Simulation summary

When Sr2PtAlO6 [R-3m] is calculated with DFT-r2SCAN, the abs(m$_{spin}$) on Pt (SOC) is 0.01 Bohr magnetons, the abs(m$_{spin}$) on O (SOC) is 0.00 Bohr magnetons and the net spin moment μ$_S$ from a spin-orbit calculation is 0.02 μB per formula unit. We ran DFT-r2SCAN on ThCr2Si2-type NpCo$_2$Si$_2$ and found that its abs(m$_{spin}$) on Np (SOC) is 3.27 Bohr magnetons. We ran r2SCAN+U on Cu3Fe4CmO12 [Im-3] and found that its abs(m$_{spin}$) on Fe (SOC) is 3.91 Bohr magnetons and its magnitude of the Cm spin magnetic moment with spin-orbit coupling is 6.40 Bohr magnetons. We ran r2SCAN+U on monoclinic K$_3$PuO$_4$(OH)$_2$·2H$_2$O [P2$_1$/c, #14] and found that its abs(m$_{spin}$) on Pu (SOC) is 0.91 Bohr magnetons and its net spin moment μ$_S$ from a spin-orbit calculation is 0.95 μB per formula unit. When monoclinic Tl$_3$LaPu$_2$Te$_6$ (thallium lanthanum plutonium telluride) [C2/m, #12] is calculated with r2SCAN+rVV10, the abs(m$_{spin}$) on Pu (SOC) is 4.80 Bohr magnetons. When trigonal TlPbVBr$_6$ (thallium lead vanadium bromide) [P312, #149] is calculated with r2SCAN+U+rVV10, the abs(m$_{spin}$) on V (SOC) is 1.87 Bohr magnetons and the net spin moment μ$_S$ from a spin-orbit calculation is 2.00 μB per formula unit. When TlBa2CuHgO5 [I4mm] is calculated with DFT-r2SCAN, the abs(m$_{spin}$) on Cu (SOC) is 0.59 Bohr magnetons. We ran DFT-r2SCAN on tetragonal VPd$_{12}$Bi$_3$ intermetallic [P4/mmm, #123] and found that its abs(m$_{spin}$) on V (SOC) is 1.87 Bohr magnetons and its net spin moment μ$_S$ from a spin-orbit calculation is 2.16 μB per formula unit.